Simulation summary

Task: estimate the r2SCAN result for Ti2WPd (space group P4/mmm).
Answer: density ρ 10.20 g/cc, energy relative to competing phases -1 meV/atom, cohesion energy 5.71 eV atom⁻¹ and density of states at the Fermi level 0.63 per eV per atom

Task: estimate the r2SCAN result for CaGa2P2 (space group P6_3/mmc).
Answer: density ρ 3.83 g/cc, energy relative to competing phases -35 meV/atom and cohesion energy 3.72 eV atom⁻¹
Experiment gives CaGa2P2 (P63/mmc) a density of 3.853 g/cm³ (hexagonal, single crystal, 200 K, X-ray density).